DFT results

tetragonal Na<sub>2</sub>TlGaSe<sub>4</sub> (space group I-42m, tetragonal) / r²SCAN+rVV10 / thallium 6s occupation number per atom 1.2 / thallium 6s band centre (filled states only, valence band top at zero) -6.10 eV / thallium 6p occupation number per atom 1.5 / gallium 4s occupation number per atom 1.0 / gallium 4s band centre (filled states only, valence band top at zero) -6.64 eV / gallium 4p occupation number per atom 1.7
orthorhombic Au<sub>2</sub>SiTe<sub>3</sub> (space group Imm2, orthorhombic) / r²SCAN+rVV10 / gold 5d occupation number per atom 9.7 / normalized first moment of the occupied Au 5d projected density of states about E<sub>F</sub> -4.23 eV / silicon 3p occupation number per atom 2.5 / tellurium 5s occupation number per atom 1.8 / normalized first moment of the occupied Te 5s projected density of states about E<sub>F</sub> -12.04 eV / tellurium 5p occupation number per atom 4.3
orthorhombic Ba<sub>2</sub>Rh<sub>5</sub>Ge<sub>4</sub> (space group Fmmm, orthorhombic) / DFT (r2SCAN) / barium 5p occupation number per atom 6.0 / normalized first moment of the occupied Ba 5p projected density of states about E<sub>F</sub> -13.55 eV / rhodium 4d occupation number per atom 8.5 / normalized first moment of the occupied Rh 4d projected density of states about E<sub>F</sub> -2.72 eV / germanium 4s occupation number per atom 1.5 / normalized first moment of the occupied Ge 4s projected density of states about E<sub>F</sub> -9.32 eV
monoclinic SrLu<sub>2</sub>F<sub>8</sub> (space group C2/m, monoclinic) / DFT (r2SCAN) / lutetium 5d occupation number per atom 0.9 / lutetium 5d band centre (filled states only, valence band top at zero) -3.05 eV / lutetium 4f occupation number per atom 14 / lutetium 4f band centre (filled states only, valence band top at zero) -0.45 eV / fluorine 2p occupation number per atom 5.6 / fluorine 2p band centre (filled states only, valence band top at zero) -2.17 eV
orthorhombic Ta<sub>2</sub>NbGe<sub>6</sub> (space group C222, orthorhombic) / DFT (r2SCAN) / tantalum 5d occupation number per atom 4.2 / normalized first moment of the occupied Ta 5d projected density of states about E<sub>F</sub> -2.86 eV / niobium 4d occupation number per atom 4.5 / normalized first moment of the occupied Nb 4d projected density of states about E<sub>F</sub> -2.76 eV / germanium 4s occupation number per atom 1.3 / normalized first moment of the occupied Ge 4s projected density of states about E<sub>F</sub> -9.00 eV
UMoB4 (space group Cmmm) / DFT (r2SCAN) / boron 2p occupation number per atom 2.3 / normalized first moment of the occupied B 2p projected density of states about E<sub>F</sub> -4.49 eV
hexagonal Sc<sub>2</sub>NiAs<sub>2</sub> (space group P6<sub>3</sub>mc, hexagonal) / DFT (r2SCAN) / arsenic 4p occupation number per atom 4.1 / normalized first moment of the occupied As 4p projected density of states about E<sub>F</sub> -3.96 eV
VMoCr2 (space group F-43m, No. 216) / DFT (r2SCAN) / vanadium 3d occupation number per atom 3.9 / normalized first moment of the occupied V 3d projected density of states about E<sub>F</sub> -1.48 eV / molybdenum 4d occupation number per atom 5.4 / normalized first moment of the occupied Mo 4d projected density of states about E<sub>F</sub> -2.18 eV / chromium 3d occupation number per atom 5.0 / normalized first moment of the occupied Cr 3d projected density of states about E<sub>F</sub> -1.87 eV
hexagonal YPd<sub>4</sub>Ga<sub>6</sub> (space group P-6m2, hexagonal) / DFT (r2SCAN) / gallium 4p occupation number per atom 2.1 / normalized first moment of the occupied Ga 4p projected density of states about E<sub>F</sub> -3.78 eV
orthorhombic Hf<sub>3</sub>Mn<sub>2</sub>Ga<sub>6</sub> (space group Pmmn, orthorhombic) / DFT (r2SCAN) / gallium 4p occupation number per atom 2.3 / normalized first moment of the occupied Ga 4p projected density of states about E<sub>F</sub> -3.54 eV
monoclinic YCu<sub>2</sub>Ga<sub>3</sub> (space group C2/m, monoclinic) / DFT (r2SCAN) / gallium 4p occupation number per atom 2.4 / normalized first moment of the occupied Ga 4p projected density of states about E<sub>F</sub> -3.49 eV
rhombohedral Sr<sub>2</sub>Pd<sub>3</sub>Au (space group R-3m, rhombohedral) / DFT (r2SCAN) / palladium 4d occupation number per atom 9.6 / normalized first moment of the occupied Pd 4d projected density of states about E<sub>F</sub> -2.60 eV / gold 5d occupation number per atom 9.7 / normalized first moment of the occupied Au 5d projected density of states about E<sub>F</sub> -4.78 eV
hexagonal LaY<sub>2</sub>Mg<sub>6</sub> (space group P6/mmm, hexagonal) / DFT (r2SCAN) / lanthanum 5d occupation number per atom 3.0 / normalized first moment of the occupied La 5d projected density of states about E<sub>F</sub> -1.28 eV / lanthanum 4f occupation number per atom 0.1 / normalized first moment of the occupied La 4f projected density of states about E<sub>F</sub> -0.72 eV / yttrium 4d occupation number per atom 2.6 / normalized first moment of the occupied Y 4d projected density of states about E<sub>F</sub> -1.19 eV
monoclinic V<sub>9</sub>Fe<sub>3</sub>Ga<sub>4</sub> (space group Pm, monoclinic) / DFT (r2SCAN) / vanadium 3d occupation number per atom 4.0 / normalized first moment of the occupied V 3d projected density of states about E<sub>F</sub> -1.65 eV / iron 3d occupation number per atom 6.8 / normalized first moment of the occupied Fe 3d projected density of states about E<sub>F</sub> -2.51 eV / gallium 4s occupation number per atom 1.2 / normalized first moment of the occupied Ga 4s projected density of states about E<sub>F</sub> -7.47 eV
orthorhombic CsLuFeO<sub>3</sub> (space group Cmcm, orthorhombic) / r²SCAN+U / iron 3d occupation number per atom 6.2 / iron 3d band centre (filled states only, valence band top at zero) -4.18 eV / oxygen 2p occupation number per atom 5.1 / oxygen 2p band centre (filled states only, valence band top at zero) -3.57 eV
cubic La<sub>3</sub>GaBr<sub>3</sub> (space group Pm-3m, cubic) / r²SCAN+rVV10 / gallium 4p occupation number per atom 2.2 / normalized first moment of the occupied Ga 4p projected density of states about E<sub>F</sub> -1.40 eV / bromine 4p occupation number per atom 5.2 / normalized first moment of the occupied Br 4p projected density of states about E<sub>F</sub> -6.04 eV
hexagonal Sc<sub>3</sub>NiCu<sub>2</sub>Al<sub>3</sub> (space group P-62m, hexagonal) / DFT (r2SCAN) / aluminum 3p occupation number per atom 2.6 / normalized first moment of the occupied Al 3p projected density of states about E<sub>F</sub> -2.70 eV
orthorhombic Mg<sub>8</sub>Pd<sub>2</sub>Au (space group Immm, orthorhombic) / DFT (r2SCAN) / palladium 4d occupation number per atom 9.7 / normalized first moment of the occupied Pd 4d projected density of states about E<sub>F</sub> -3.31 eV / gold 5d occupation number per atom 9.8 / normalized first moment of the occupied Au 5d projected density of states about E<sub>F</sub> -5.15 eV
monoclinic La<sub>2</sub>CuIn<sub>2</sub> (space group C2/m, monoclinic) / DFT (r2SCAN) / lanthanum 5d occupation number per atom 2.1 / normalized first moment of the occupied La 5d projected density of states about E<sub>F</sub> -1.65 eV / lanthanum 4f occupation number per atom 0.1 / normalized first moment of the occupied La 4f projected density of states about E<sub>F</sub> -1.00 eV / copper 3d occupation number per atom 9.7 / normalized first moment of the occupied Cu 3d projected density of states about E<sub>F</sub> -2.76 eV
orthorhombic CaLaAgS<sub>3</sub> (space group Pnma, orthorhombic) / DFT (r2SCAN) / silver 4d occupation number per atom 9.8 / silver 4d band centre (filled states only, valence band top at zero) -3.86 eV / lanthanum 5d occupation number per atom 1.8 / lanthanum 4f occupation number per atom 0.2 / lanthanum 4f band centre (filled states only, valence band top at zero) -1.49 eV / sulfur 3p occupation number per atom 5.0
tetragonal TiFeGe (space group I4/mmm, tetragonal) / DFT (r2SCAN) / germanium 4p occupation number per atom 3.3 / normalized first moment of the occupied Ge 4p projected density of states about E<sub>F</sub> -3.38 eV
monoclinic Mg<sub>3</sub>Pt<sub>2</sub> (space group C2/m, monoclinic) / DFT (r2SCAN) / platinum 5d occupation number per atom 9.5 / normalized first moment of the occupied Pt 5d projected density of states about E<sub>F</sub> -3.28 eV
tetragonal Sr<sub>2</sub>IBrF<sub>2</sub> (space group P4mm, tetragonal) / r²SCAN+rVV10 / iodine 5p occupation number per atom 5.7 / iodine 5p band centre (filled states only, valence band top at zero) -0.87 eV / bromine 4p occupation number per atom 5.7 / bromine 4p band centre (filled states only, valence band top at zero) -1.44 eV / fluorine 2p occupation number per atom 5.8 / fluorine 2p band centre (filled states only, valence band top at zero) -3.98 eV
rhombohedral BaSr<sub>2</sub>Zn<sub>2</sub>Ga<sub>2</sub> (space group R-3m, rhombohedral) / r²SCAN+rVV10 / barium 5p occupation number per atom 6.0 / normalized first moment of the occupied Ba 5p projected density of states about E<sub>F</sub> -13.70 eV / zinc 3d occupation number per atom 10 / normalized first moment of the occupied Zn 3d projected density of states about E<sub>F</sub> -7.26 eV / gallium 4s occupation number per atom 1.6 / normalized first moment of the occupied Ga 4s projected density of states about E<sub>F</sub> -5.91 eV